Calculated properties

| Compound | Symmetry | Method | Remark | Result |
|---|---|---|---|---|
| zirconium molybdenum nitride (Zr<sub>3</sub>MoN<sub>5</sub>) | P-4 | r2SCAN | - | magnetic moment 0.00 μB/formula unit |
| TiFe<sub>2</sub>SiB | Cmcm | r2SCAN | - | total magnetic moment per formula unit 4.18 μB |
| In<sub>2</sub>BrCl | Amm2 | HSEsol | - | total magnetic moment per formula unit 0.00 μB |
| intermetallic TiMoCo<sub>3</sub>Pt<sub>3</sub> | P-4m2 | TM | another spin order may be lower | magnetic moment 3.45 μB/formula unit |